First-principles data

crystal, symmetry, method, result
cubic Rh7 Sn1, "Fm-3m, No. 225", r²SCAN, rhodium 4d occupation number per atom 8.2; mean energy of the filled rhodium 4d states measured from the Fermi level -2.84 eV; tin 5s occupation number per atom 1.2; mean energy of the filled tin 5s states measured from the Fermi level -8.91 eV; tin 5p occupation number per atom 2.6; mean energy of the filled tin 5p states measured from the Fermi level -4.61 eV
tetragonal Ac1 Ce1 O8 Pa2, "I-4m2, No. 119", r²SCAN, oxygen 2p occupation number per atom 4.6; O 2p-band center vs. VBM (occupied states) -4.89 eV
cubic Fe1 Ga6 Ge6 Y4, "Im-3m, No. 229", r²SCAN, gallium 4p occupation number per atom 1.9; mean energy of the filled gallium 4p states measured from the Fermi level -4.16 eV; germanium 4s occupation number per atom 1.4; mean energy of the filled germanium 4s states measured from the Fermi level -8.69 eV; germanium 4p occupation number per atom 2.7; mean energy of the filled germanium 4p states measured from the Fermi level -3.46 eV
tetragonal Ge2 Pd2 Y1, "P4/nmm, No. 129", r²SCAN, germanium 4p occupation number per atom 2.9; mean energy of the filled germanium 4p states measured from the Fermi level -3.50 eV
tetragonal Fe4 Ti3 Zn1, "P4/mmm, No. 123", r²SCAN, titanium 3d occupation number per atom 3.0; mean energy of the filled titanium 3d states measured from the Fermi level -1.91 eV; iron 3d occupation number per atom 6.8; mean energy of the filled iron 3d states measured from the Fermi level -2.37 eV; zinc 3d occupation number per atom 9.9; mean energy of the filled zinc 3d states measured from the Fermi level -7.50 eV
orthorhombic Ca3 Ni1 Zn2, "Pnma, No. 62", r²SCAN, nickel 3d occupation number per atom 9.2; mean energy of the filled nickel 3d states measured from the Fermi level -1.64 eV; zinc 3d occupation number per atom 10; mean energy of the filled zinc 3d states measured from the Fermi level -7.35 eV
cubic Ac2 Ce1 Cr1 O6, "Fm-3m, No. 225", r2SCAN+U, actinium 6d occupation number per atom 1.0; mean energy of the filled actinium 6d states measured from the Fermi level -5.81 eV; actinium 5f occupation number per atom 0.3; mean energy of the filled actinium 5f states measured from the Fermi level -5.37 eV; oxygen 2p occupation number per atom 4.8; mean energy of the filled oxygen 2p states measured from the Fermi level -5.48 eV
triclinic C24H20Cl2N4, "P-1, No. 2", r2SCAN+rVV10, carbon 2p occupation number per atom 2.7; C 2p-band center vs. VBM (occupied states) -4.95 eV; hydrogen 1s occupation number per atom 0.7; H 1s-band center vs. VBM (occupied states) -5.41 eV; nitrogen 2p occupation number per atom 3.5; N 2p-band center vs. VBM (occupied states) -3.28 eV
Pd4Pt3Ag2, C2/m, r²SCAN, palladium 4d occupation number per atom 9.3; mean energy of the filled palladium 4d states measured from the Fermi level -2.54 eV; platinum 5d occupation number per atom 9.0; mean energy of the filled platinum 5d states measured from the Fermi level -2.68 eV; silver 4d occupation number per atom 9.8; mean energy of the filled silver 4d states measured from the Fermi level -4.34 eV
Pt4SnGe, C2/c, r²SCAN, germanium 4s occupation number per atom 1.4; mean energy of the filled germanium 4s states measured from the Fermi level -10.54 eV; germanium 4p occupation number per atom 2.8; mean energy of the filled germanium 4p states measured from the Fermi level -5.37 eV
orthorhombic Al1 Ba3, "Cmcm, No. 63", r²SCAN, barium 5p occupation number per atom 6.0; mean energy of the filled barium 5p states measured from the Fermi level -14.49 eV; aluminum 3p occupation number per atom 3.3; mean energy of the filled aluminum 3p states measured from the Fermi level -0.78 eV
ScMn4Ga8, I4/mmm, r²SCAN, scandium 3d occupation number per atom 1.9; mean energy of the filled scandium 3d states measured from the Fermi level -1.94 eV; manganese 3d occupation number per atom 5.8; mean energy of the filled manganese 3d states measured from the Fermi level -2.22 eV; gallium 4s occupation number per atom 1.1; mean energy of the filled gallium 4s states measured from the Fermi level -6.89 eV
triclinic C6H8Cu2I2N2, "P-1, No. 2", r2SCAN+rVV10, nitrogen 2p occupation number per atom 3.7; N 2p-band center vs. VBM (occupied states) -6.38 eV; hydrogen 1s occupation number per atom 0.6; H 1s-band center vs. VBM (occupied states) -7.25 eV; copper 3d occupation number per atom 9.8; Cu 3d-band center vs. VBM (occupied states) -1.28 eV
monoclinic H1 Se2 Sn1, "Pm, No. 6", r2SCAN+rVV10, tin 5s occupation number per atom 1.6; Sn 5s-band center vs. VBM (occupied states) -6.68 eV; tin 5p occupation number per atom 1.9; hydrogen 1s occupation number per atom 0.7; H 1s-band center vs. VBM (occupied states) -5.96 eV; selenium 4p occupation number per atom 4.4
tetragonal Cu1 O6 Rh1 Sr2, "I4/m, No. 87", r²SCAN, copper 3d occupation number per atom 9.1; mean energy of the filled copper 3d states measured from the Fermi level -3.05 eV; rhodium 4d occupation number per atom 6.6; mean energy of the filled rhodium 4d states measured from the Fermi level -4.87 eV; oxygen 2p occupation number per atom 5.0; mean energy of the filled oxygen 2p states measured from the Fermi level -2.86 eV
monoclinic Br1 H1 Pb1 S1, "C2/m, No. 12", r2SCAN+rVV10, lead 6s occupation number per atom 2.0; Pb 6s-band center vs. VBM (occupied states) -6.50 eV; lead 6p occupation number per atom 1.5; hydrogen 1s occupation number per atom 0.5; H 1s-band center vs. VBM (occupied states) -4.48 eV; sulfur 3p occupation number per atom 4.6